{"formula": "Hf2Sb2H", "sg": "P-4m2", "case": "(001) surface, slab: large", "xc": "the study of adsorption in BEEF-vdW (on RPBE's structures)", "spread of the adsorption energy of O over BEEF-vdW's ensemble [eV]": 0.67}